DFT results

crystal	space group	system	observed	method	remark	result
Cs₂Cu₃ZrF₁₂ (cesium copper zirconium fluoride)	R3̄m	-	-	DFT-HSE06	-	theoretical E_gap 4.7 eV
Ir-Pb compound IrPb₄	P4/nbm	-	-	SCAN+rVV10	-	N(E) within ~0.4 eV of EF 0.465 states/eV per atom
Na₂ReF₇ (sodium rhenium fluoride)	C2/c	-	-	DFT-r2SCAN	-	magnetic moment per atom 0.0 Bohr magnetons per atom
PdAuV₂S₄ (palladium gold vanadium sulfide)	P3̄m1	-	-	DFT-r2SCAN	-	first-neighbor distance r(Pd–S) 2.28 Å; first-neighbor distance r(V–S) 2.33 Å; first-neighbor distance r(Au–S) 2.34 Å
CoMn₃O₈ (cobalt manganese oxide)	R3̄m	-	-	r2SCAN+U+rVV10	-	NV (300 K) 9.9e+20 cm^-3; separation of the two highest valence bands in the VBM spin channel 0.13 eV; energy separation between the spin-up and spin-down valence-band maxima 0.12 eV
AgCuI₂ (silver copper iodide)	I4̄2d	-	-	DFT-r2SCAN	-	crystal density 5.67 g/cm3; signed distance to the hull of all other phases (positive above) 16 meV/atom; energy of cohesion 2.57 eV/atom
Sc₅BiSe₄ (scandium bismuth selenide)	Immm	under biaxial strain of -0.5% in the (001) plane	-	DFT-HSE06	-	theoretical E_gap 0.0 eV
Sr(NO₃)₂ (strontium nitrate)	Pa3̄	-	-	DFT-r2SCAN	-	magnetic moment per atom 0.0 Bohr magnetons per atom
SrY2Te4	P2/m	neutral Sr vacancy, 28-atom cell, from the pure elements	-	DFT (LDA)	doubtful: it includes the strain energy of another functional's geometry	formation enthalpy 5.0 eV
Sr2Ag5Al5	Amm2	-	-	DFT-r2SCAN	-	theoretical E_gap 0.0 eV
amorphous Fe75Co15P10	-	-	-	DFT-r2SCAN	a learned potential made the glass	mass per unit volume 7.555 g/cm3; average number of nearest neighbors per atom 12.6; average bond length 2.568 Å; ΔEf -0.0177 eV/atom
ordered Sc₄ZrZn₀.₅Hg₀.₅	I4/mmm	uniaxially strained by +1% along [110]	-	DFT-PBEsol	-	N(E) within ~0.4 eV of EF 1.359 states/eV per atom; elastic strain energy 0.536 meV/atom; axial stress under uniaxial loading (tensile positive) 0.701 GPa
laffittite (AgHgAsS₃)	-	-	density 6.15 g/cm³ (laffittite, calculated from lattice parameters, X-ray)	r2SCAN+rVV10	-	crystal density 6.05 g/cm3; signed distance to the hull of all other phases (positive above) 2 meV/atom; energy of cohesion 2.90 eV/atom
K2CeCu2Se4	C2/m	-	-	r2SCAN+rVV10	-	occupied Cu 3d band center relative to the valence band maximum -2.08 eV; 4p orbital population per Se atom (occupied states) 4.8; occupied Se 4p band center relative to the valence band maximum -2.88 eV
Al₁₅Si₈SbSe₈	C2	temperature: 300, carriers: holes, doping: 19	-	AMSET in r2SCAN	-	AMSET hole drift mobility at T = 300 K 35 cm² V⁻¹ s⁻¹; S (AMSET, p = 10¹⁹ cm⁻³, T = 300 K) 333 μV K⁻¹; AMSET-calculated p-type power factor maximized over carrier concentration at 300 K 9.5 μW/(cm K²)
Ta₂PdSe₄S₂	C2/m	-	-	r2SCAN+rVV10	-	formation energy per atom -0.8 eV/atom